Calculations on MnGa₂Se₄ (manganese gallium selenide) (I4̄) with r²SCAN+rVV10 yield a unit cell volume (14 atoms) of 344.8 Å³.

Calculations on B2 RhIn with BEEF-vdW yield a unit cell volume (Z = 1) of 34.50 Å³ and a volume per atom of 17.25 Å³.

With r²SCAN, we obtain for CrNi₁₅Sb₄ (P2₁/m) a unit cell volume of 490.0 Å³ and a number of atoms in the cell of 40.

With vdW-DF-C09, we obtain for Cu₂PdH₂ (I4/mmm) a cell volume of 86.36 Å³, a number of formula units Z of 2 and a volume per atom of 8.636 Å³.

Calculations on Zr₆TiGa₂ (P6̄2m) with r²SCAN yield a unit cell volume (Z = 1) of 189.5 Å³ and a volume per atom of 21.06 Å³.

With HSE, we obtain for K₄Au₄Se₂TeS (Imm2) a unit cell volume of 776.0 Å³ and a number of formula units Z of 2.

Calculations on CsNaSeO₄ (P3̄m1) with GGA-PBEsol yield a conventional cell volume (Z = 2) of 250.0 Å³.

With OFR2, we obtain for Nb₄CrOsB₄ (P4/m) a volume of the unit cell of 115.3 Å³ and a number of formula units Z of 1.

Calculations on ordered Zr₀.₅Ti₀.₅O₂ (I4̄m2) with GGA-PBE yield a unit cell volume of 158.2 Å³, a number of atoms in the cell of 12 and a volume per atom of 13.19 Å³.

With AM05, we obtain for BaSn₅ (P6/mmm) a unit cell volume of 174.5 Å³ and a number of formula units Z of 1.

With HSE, we obtain for Mg4Ag2Au4InHg (P2/m) a unit-cell volume (Z = 1) of 221.7 Å³ and a volume per atom of 18.47 Å³.

Calculations on α-MnMoO4-type chromium orthovanadate (C2/m) with r²SCAN+U yield a unit cell volume (Z = 8) of 564.5 Å³.

Calculations on Pb2O3 (R-3) with HSE yield a cell volume (hexagonal axes) of 591.0 Å³ and a number of formula units Z of 6.

Calculations on ErNi₃Si₂ (P6/mmm) with HSE (remark: doubtful: the cells may be in different spin or electronic states, so their differences needn't come from the stated change) yield a unit-cell volume of 82.97 Å³ and a number of formula units Z of 1.

With GGA-PBEsol, we obtain for Nb₃Cr (Immm) a cell volume V of 127.8 Å³ and a number of atoms in the cell of 8.

With SevenNet-l3i5 (machine-learned potential), we obtain for Ba₂IrO₄ (I4/mmm) a volume of the unit cell (14 atoms) of 223.5 Å³.

Calculations on BaMnSnS4 (Fdd2) with r²SCAN+rVV10 yield a conventional cell volume (Z = 32) of 6057 Å³.

Calculations on Sc₃FeO (Pm3̄m) with GGA-PBEsol yield a unit cell volume (5 atoms) of 78.34 Å³ and a volume per atom of 15.67 Å³.

Calculations on NbCuAl (Amm2) with r²SCAN yield a volume of the unit cell of 348.5 Å³ and a number of atoms in the cell of 24.

Calculations on TaNb4C5 (C2/m) with MACE-MPA-0 (machine-learned potential) yield a unit cell volume of 227.6 Å³ and a number of atoms in the cell of 20.

With r²SCAN, we obtain for YCo₃Ag₃ (I4/mmm) a unit cell volume (Z = 4) of 463.4 Å³.

Calculations on HfTiAg (I4mm) with PET-OMat-S (machine-learned potential) yield a volume of the conventional unit cell (Z = 2) of 114.5 Å³.

With HSE, we obtain for In₂Al₂N₃As (Pmm2) a unit cell volume (Z = 1) of 122.1 Å³ and a volume per atom of 15.26 Å³.

With GGA-PBEsol, we obtain for wurtzite zinc(II) oxide a conventional cell volume of 47.43 Å³ and a number of formula units Z of 2.

With r²SCAN, we obtain for MgCu₂GeS₃Se (Cm) a unit-cell volume of 320.0 Å³, a number of atoms in the cell of 16 and a volume per atom of 20.00 Å³.

Calculations on BeSiN2 (P-4m2) with r²SCAN yield a volume of the unit cell of 33.12 Å³ and a number of formula units Z of 1.

Calculations on CdCN₂ (cadmium cyanamide) (I4̄m2) with GGA-PBEsol yield a cell volume V of 132.2 Å³ and a number of formula units Z of 2.

Calculations on chalcopyrite copper gallium selenide with GGA-PBEsol yield a unit cell volume of 344.5 Å³ and a number of formula units Z of 4.

Calculations on ZrSnSi₂SO₇ (Cm) with MACE-MPA-0 (machine-learned potential) yield a unit cell volume of 315.2 Å³ and a number of formula units Z of 2.

With GGA-PBE, we obtain for KMgBi (P4/nmm) a unit-cell volume (6 atoms) of 206.3 Å³.

Calculations on RbVBr₆ (F4̄3m) with r²SCAN yield a cell volume V (32 atoms) of 1119 Å³.

Calculations on MgZrTe₂ (P6₃/mmc) with TM yield a cell volume of 196.9 Å³ and a number of formula units Z of 2.